Computed values

Calculations on rhombohedral GdSc(BO3)2 (R-3) with r2SCAN shifted to the HSE06 gap yield a threshold energy for direct absorption of 1 per micrometer of 6.57 eV, a theoretical absorption onset energy minus bandgap of 0.14 eV, a threshold energy for direct absorption of 10 per micrometer of 7.32 eV, an α_direct at λ = 589 nm of 0.00 per μm and a η_max of an ideal 0.5 μm thick solar cell (direct transitions only) of 0.0 %.

With r2SCAN+rVV10 shifted to the HSE06 gap, we obtain for tetragonal CH3EuO7S (P43) a threshold energy for direct absorption of 1 per micrometer of 2.84 eV, a theoretical absorption onset energy minus bandgap of 0.01 eV, a threshold energy for direct absorption of 10 per micrometer of 2.85 eV, an α_direct at λ = 589 nm of 0.00 per μm and a η_max of an ideal 0.5 μm thick solar cell (direct transitions only) of 6.5 %.

With r2SCAN+rVV10 shifted to the HSE06 gap, we obtain for rhombohedral K4Na3AgCl8 (R-3m) a threshold energy for direct absorption of 1 per micrometer of 6.26 eV, a theoretical absorption onset energy minus bandgap of 1.25 eV, a threshold energy for direct absorption of 10 per micrometer of 6.87 eV, an α_direct at λ = 589 nm of 0.00 per μm and a η_max of an ideal 0.5 μm thick solar cell (direct transitions only) of 0.0 %.

With r2SCAN shifted to the HSE06 gap, we obtain for KReO4 (I41/a) a threshold energy for direct absorption of 1 per micrometer of 5.83 eV, a theoretical absorption onset energy minus bandgap of 0.16 eV, a threshold energy for direct absorption of 10 per micrometer of 5.91 eV, an α_direct at λ = 589 nm of 0.00 per μm and a η_max of an ideal 0.5 μm thick solar cell (direct transitions only) of 0.0 %.

With r2SCAN+U shifted to the HSE06 gap, we obtain for monoclinic CoV2O6 (C2/c) a threshold energy for direct absorption of 1 per micrometer of 3.27 eV, a theoretical absorption onset energy minus bandgap of 0.09 eV, a threshold energy for direct absorption of 10 per micrometer of 3.54 eV, an α_direct at λ = 589 nm of 0.00 per μm and a η_max of an ideal 0.5 μm thick solar cell (direct transitions only) of 2.3 %.

Calculations on monoclinic C10H22O2 (P21/c) with r2SCAN+rVV10 shifted to the HSE06 gap yield a threshold energy for direct absorption of 1 per micrometer of 7.65 eV, a theoretical absorption onset energy minus bandgap of 0.14 eV, a threshold energy for direct absorption of 10 per micrometer of 8.77 eV, an α_direct at λ = 589 nm of 0.00 per μm and a η_max of an ideal 0.5 μm thick solar cell (direct transitions only) of 0.0 %.

With r2SCAN shifted to the HSE06 gap, we obtain for GdVO4 (P4/nbm) a threshold energy for direct absorption of 1 per micrometer of 4.16 eV, a theoretical absorption onset energy minus bandgap of 0.34 eV, a threshold energy for direct absorption of 10 per micrometer of 4.62 eV, an α_direct at λ = 589 nm of 0.00 per μm and a η_max of an ideal 0.5 μm thick solar cell (direct transitions only) of 0.0 %.

With r2SCAN shifted to the HSE06 gap, we obtain for rhombohedral La3EuZr4O14 (R-3m) a threshold energy for direct absorption of 1 per micrometer of 3.09 eV, a theoretical absorption onset energy minus bandgap of 0.06 eV, a threshold energy for direct absorption of 10 per micrometer of 7.47 eV, an α_direct at λ = 589 nm of 0.00 per μm and a η_max of an ideal 0.5 μm thick solar cell (direct transitions only) of 2.5 %.